* monoclinic Pb$_{2}$WO$_{5}$ (C2/m), temperature: 300: Boltzmann equation in r²SCAN mean phonon Γ/ω at 300 K (r2SCAN BTE) 23.4 %